- AuAgCaGeS4 (space group C2, No. 5): DFT (PBEsol) unit cell volume (Z = 2) 350.5 Å³
- 2H-WS2: r2SCAN+rVV10 unit cell volume 108.4 Å³, number of atoms in the cell 6, volume per atom 18.06 Å³
- HfGa2Mg2Lu2GeO12 (space group Ibca, No. 73): HSEsol unit cell volume 1816 Å³, number of formula units Z 8, volume per atom 11.35 Å³
- Sc2NBr2 (space group P-3m1, No. 164): r2SCAN+rVV10 unit cell volume 94.35 Å³, number of formula units Z 1
- NbSnVS6 (space group Cm, No. 8): rev-vdW-DF2 unit cell volume 357.1 Å³, number of atoms in the cell 18, volume per atom 19.84 Å³
- Ta12Au6N5 (space group C2/m): r2SCAN meta-GGA unit cell volume (Z = 2) 684.5 Å³
- Li2SOH2 (space group Pmn21, No. 31): BEEF-vdW unit cell volume 137.7 Å³, number of atoms in the cell 12, volume per atom 11.47 Å³
- ZrSmF7 (space group P21, No. 4): r2SCAN meta-GGA unit cell volume 291.1 Å³, number of atoms in the cell 18
- LuSiBO5 (space group P21/c, No. 14): r2SCAN meta-GGA unit cell volume (Z = 4) 329.0 Å³
- Sc2Sr3O6 (space group I4/mmm, No. 139): WC unit cell volume 326.0 Å³, number of atoms in the cell 22
- YGG (Ga5Y3O12): BLYP unit cell volume (Z = 8) 1968 Å³
- Mo2AlTlO8 (space group P-3m1, No. 164): r2SCAN meta-GGA unit cell volume 197.5 Å³, number of atoms in the cell 12, volume per atom 16.46 Å³